HSE run on orthorhombic OsNi₅ in Cmmm finished: unit-cell volume (Z = 2) = 132.2 Å³, volume per atom = 11.02 Å³
HSE run on orthorhombic LiGaAl₂O₂N₂ in Pmc2₁ finished: unit cell volume = 168.2 Å³, number of atoms in the cell = 16
PET-MAD-S 1.6 (machine-learned potential) run on monoclinic Sc₂CuAgO₄ in C2/m finished: cell volume V = 423.3 Å³, number of atoms in the cell = 32
r2SCAN+rVV10 run on monoclinic BaSrMg₄Mn₂Rh₃Pd₄ in Cm finished: volume of the conventional unit cell = 600.3 Å³, number of atoms in the cell = 30
r2SCAN+U run on monoclinic Li₃Mn(HPO₄)(PO₄) in P2₁ finished: unit cell volume (30 atoms) = 303.6 Å³, volume per atom = 10.12 Å³
r²SCAN run on orthorhombic CsKAc₂Cl₈ in Imma finished: unit cell volume = 1584 Å³, number of atoms in the cell = 48
GGA-PBEsol run on NaAsCO in R3m finished: unit cell volume (hexagonal axes, 12 atoms) = 357.4 Å³, volume per atom = 29.78 Å³
GGA-PBEsol run on SnTi3C2Se2 in P3m1 finished: unit cell volume = 118.5 Å³, number of formula units Z = 1
GGA-PBEsol run on monoclinic tantalum tetrachloride (TaCl₄) in C2/m finished: unit cell volume = 536.2 Å³, number of formula units Z = 4
GGA-PBEsol run on orthorhombic Co₂ZrSnH₆ in Amm2 finished: unit cell volume (20 atoms) = 168.9 Å³, volume per atom = 8.445 Å³
rVV10 run on cubic WCo₇ in Fm3̄m finished: conventional cell volume = 369.6 Å³, number of formula units Z = 4
PBE+D3 run on Tm2ZnS4 in Pnma finished: unit-cell volume = 634.8 Å³, number of atoms in the cell = 28
GGA-PBE run on trigonal CaAl₂Ge₂ in P3̄m1 finished: conventional cell volume = 109.5 Å³, number of formula units Z = 1, volume per atom = 21.91 Å³
PET-OMAD-S (machine-learned potential) run on monoclinic In₂GaAl₂AsSb₄ in C2 finished: volume of the conventional unit cell = 1189 Å³, number of atoms in the cell = 40
r2SCAN+rVV10 run on cubic SrCaAuSb in F4̄3m finished: cell volume (Z = 4) = 449.8 Å³, volume per atom = 28.11 Å³
r2SCAN+rVV10 run on SrCu2F6 in P-31m finished: volume of the conventional unit cell (Z = 1) = 123.9 Å³
r²SCAN run on hexagonal Mn₃Fe₃SiBP in P6̄ finished: cell volume (9 atoms) = 99.36 Å³, volume per atom = 11.04 Å³
GGA-PBE run on tetragonal CdBeTiPb₂ in P4/nmm finished: unit-cell volume (Z = 2) = 244.2 Å³, volume per atom = 24.42 Å³
MACE-MPA-0 (machine-learned potential) run on orthorhombic Sr₂Ag₂AsPO₈ in Amm2 finished: unit cell volume = 427.8 Å³, number of atoms in the cell = 28
r2SCAN+rVV10 run on cubic Hg₃(BH₄)₂Te₂ in I2₁3 finished: conventional cell volume = 936.0 Å³, number of formula units Z = 4, volume per atom = 15.60 Å³
HSE run on Ba2PdCuAl6 in R-3m finished: volume of the conventional unit cell (hexagonal axes) = 685.0 Å³, number of atoms in the cell = 30
GGA-PBEsol run on HfZrTiGeO8 in I-4 finished: cell volume (Z = 2) = 249.9 Å³, volume per atom = 10.41 Å³
GGA-PBE run on Nb3W in Fm-3m finished: volume of the conventional unit cell (16 atoms) = 279.4 Å³, volume per atom = 17.46 Å³
r2SCAN+U run on NaTl2CeI6 in R3 finished: unit-cell volume (hexagonal axes, 30 atoms) = 1360 Å³
r2SCAN+rVV10 run on cubic HfRhBi in F4̄3m finished: unit cell volume = 256.7 Å³, number of formula units Z = 4
HISS run on rhombohedral YZrTiNi₉ in R3m finished: unit cell volume (hexagonal axes) = 463.9 Å³, number of atoms in the cell = 36
r2SCAN-L run on triclinic CsKH₂O₂ in P1 finished: conventional cell volume = 99.66 Å³, number of formula units Z = 1
PBE+D3(BJ) run on rhombohedral NbSTe in R3m finished: volume of the conventional unit cell (hexagonal axes) = 198.6 Å³, number of formula units Z = 3
r²SCAN run on tetragonal PaH₂ in I4/mmm finished: unit cell volume = 68.10 Å³, number of formula units Z = 2
r2SCAN+rVV10 run on tetragonal GdAgHg₂₂Cd₈S₃₂ in P4̄2m finished: conventional cell volume (64 atoms) = 1635 Å³
GGA-PBE run on SnPb3Si in R3m finished: unit cell volume (hexagonal axes) = 1103 Å³, number of atoms in the cell = 30
Stillinger-Weber (force field) run on rhombohedral Zn₅Se₂Te₃ in R3m finished: unit cell volume (hexagonal axes) = 782.7 Å³, number of atoms in the cell = 30